Computed values

Within r2SCAN+rVV10, Ag3TiS4 (P-43m) is found to have a plasma frequency of 2.13 eV, a rms Fermi velocity of 2.94 ×10⁵ m/s and a resistivity times mean free path of 32.2 ×10⁻¹⁶ Ω m². the Sr-Pt-Ga-Al compound Sr2Pt3GaAl4 (P-4m2) was studied in r²SCAN, where its bulk modulus equals 96 GPa. Zr3Hf3GeSi2 (P-62m) was studied in PBEsol, where its volume equals 19.1 Å³/atom. amorphous Ga20S44Se36 was studied in r2SCAN+rVV10 (remark: a learned potential made the glass; this method failed its lab check; its conductivities tend to be low), where its Allen-Feldman thermal conductivity (100 K) equals 0.145 W/(m K), its Allen-Feldman thermal conductivity (150 K) equals 0.155 W/(m K), its Allen-Feldman thermal conductivity (200 K) equals 0.160 W/(m K), its Allen-Feldman thermal conductivity (250 K) equals 0.162 W/(m K), its Allen-Feldman thermal conductivity (400 K) equals 0.165 W/(m K) and its Allen-Feldman thermal conductivity (500 K) equals 0.166 W/(m K).